1. NaGaBr2Cl2 (space group Cmcm): r2SCAN+rVV10 crystallographic density Dx 3.22 g/cc, signed distance to the hull of all other phases (positive above) 17 meV/atom, atomization energy per atom 3.08 eV/atom
2. PdPtSe2S2, two-dimensional structure, +2.25% uniaxial strain along a shortest lattice vector: optB88-vdW ionisation energy 5.41 eV
3. (11-20) Cd3ZnSe2Te2 surface (space group P3m1), 6.7 Å film: DFT (PBE) average nearest-neighbour interatomic distance 2.626 Å, separation of the film's two opposite outermost atomic planes 5.120 Å, shortest interatomic distance d_min 2.407 Å
4. MnNi6Al (space group P4/mmm): phonons alone in PBEsol, with the spins held in order, at 300 K electron-phonon resistivity ρe-ph at T = 300 K 8.29 micro-ohm cm, phonon-limited electron mean free path at 300 K 15.7 nm